{"formula": "KTl2VSe4", "sg": "I-42m", "xc": "r²SCAN+rVV10 shifted to the HSE06 gap", "computed absorption threshold measured from the band-gap energy [eV]": 0.05, "direct optical absorption onset E_onset at 10 μm⁻¹ [eV]": 2.44, "direct optical absorption coefficient α at λ = 589 nm [per μm]": 0.00, "ideal solar cell efficiency for a 0.5 μm thick absorber with direct absorption only [%]": 17.7}
{"formula": "MnMoF6", "sg": "P-1, triclinic", "xc": "r²SCAN+U shifted to the HSE06 gap", "computed absorption threshold measured from the band-gap energy [eV]": 0.08, "direct optical absorption onset E_onset at 10 μm⁻¹ [eV]": 4.00, "direct optical absorption coefficient α at λ = 589 nm [per μm]": 0.00, "ideal solar cell efficiency for a 0.5 μm thick absorber with direct absorption only [%]": 11.8}
{"formula": "Rb2UO2I4", "sg": "C2/m", "xc": "r²SCAN shifted to the HSE06 gap + spin-orbit coupling", "computed absorption threshold measured from the band-gap energy [eV]": 0.06, "direct optical absorption onset E_onset at 10 μm⁻¹ [eV]": 2.84, "direct optical absorption coefficient α at λ = 589 nm [per μm]": 0.00, "ideal solar cell efficiency for a 0.5 μm thick absorber with direct absorption only [%]": 16.3}
{"formula": "Al5Sb3Se3", "sg": "Pmm2, orthorhombic", "xc": "r²SCAN+rVV10 shifted to the HSE06 gap", "computed absorption threshold measured from the band-gap energy [eV]": 0.87, "direct optical absorption onset E_onset at 10 μm⁻¹ [eV]": 3.28, "direct optical absorption coefficient α at λ = 589 nm [per μm]": 0.26, "ideal solar cell efficiency for a 0.5 μm thick absorber with direct absorption only [%]": 11.6}